Computed values

We ran r2SCAN on ullmannite-type IrSSb and found that its density is 10.26 g/cm³, its E_compound − E_competing phases is -110 meV atom⁻¹ and its atomization energy per atom is 4.80 eV per atom. Experimentally, it has a density of 10.5 g/cm³ (tolovkite, calculated from X-ray cell).

When FeSi-type AlPt (at 3 GPa) is calculated with EAM (force field), the average volume per atom is 15.0 Å^3/atom.

We ran r2SCAN on cristobalite-type AsBO₄ (space group #82) and found that its ε_∞ is 2.85, its min. optical phonon freq. is 216 cm⁻¹, its max. Gamma-point phonon frequency (incl. LO/TO splitting) is 1112 cm⁻¹ and its Reststrahlen band width (Re ε < 0) within 770–1250 cm⁻¹ is 177 cm⁻¹.

When Al₂CoOs (space group #123) is calculated with rSCAN, the average volume per atom is 12.5 Å^3/atom.